Calculated properties

a study of an altermagnet's splitting in HSE06 (with r²SCAN's k-mesh correction) predicts that KCuFe2Se4·H2O [P41] (remark: from a coarse k-mesh) has a mean altermagnetic splitting in HSE06 of 0.083 eV.